crystal, symmetry, case, method, surface energy [J/m²]
SrPdO3(110), C222_1, "outermost layer Sr, subsurface O", r²SCAN, 0.94
Mg2TiO3(10-10), P6_3/mmc, -, r²SCAN, 1.56
Nb2Mn3Ni(10-11), P6_3/mmc, -, r²SCAN, 2.34
HfSi, Cmcm, "(010) surface, ending in Si over Hf", r²SCAN, 1.83